Computed values

At the DFT-PBEsol level, Ge5Sn2C5 (Pm) shows a cell volume of 187.9 Å³ and a number of atoms in the cell of 12. According to DFT-PBEsol, CoNiCu$_3$Al$_5$ (P4mm) has a unit cell volume (Z = 1) of 122.9 Å³ and a volume per atom of 12.29 Å³. According to DFT-PBEsol, hafnium germanate (HfGeO$_4$) (Pmn2$_1$) has a unit cell volume of 212.6 Å³, a number of atoms in the cell of 12 and a volume per atom of 17.71 Å³. According to DFT (r2SCAN), alpha-Sr3P2O8 (R-3m) has a volume of the unit cell (hexagonal axes) of 499.3 Å³, a number of formula units Z of 3 and a volume per atom of 12.80 Å³. At the DFT-PBE level, Na$_3$LiFe$_4$S$_8$ (P1) shows a unit cell volume of 356.6 Å³, a number of formula units Z of 1 and a volume per atom of 22.29 Å³. At the rVV10 level, HfTi$_3$N$_4$Br$_4$ (Pm) shows a conventional cell volume of 206.2 Å³ and a number of formula units Z of 1. At the DFT-PBE level, CaHo$_2$Te$_4$ (R-3m) shows a cell volume (hexagonal axes, 21 atoms) of 744.9 Å³. At the DFT (r2SCAN) level, Ba3Bi2TeO9 (P-3c1) shows a unit cell volume of 495.3 Å³, a number of formula units Z of 2 and a volume per atom of 16.51 Å³. At the optB88-vdW level, HgMg$_2$S$_2$Se (R3m) shows a unit cell volume (hexagonal axes, Z = 3) of 453.6 Å³ and a volume per atom of 25.20 Å³. According to DFT (r2SCAN), VIrNi (P6$_3$/mmc) has a cell volume of 75.04 Å³, a number of formula units Z of 2 and a volume per atom of 12.51 Å³. According to DFT-PBEsol, Ti4CrMoN6 (C2/m) has a cell volume of 221.7 Å³ and a number of formula units Z of 2. According to DFT-PBEsol, Co$_3$Pt$_2$Si$_5$ (C2/m) has a volume of the conventional unit cell of 245.7 Å³ and a number of atoms in the cell of 20.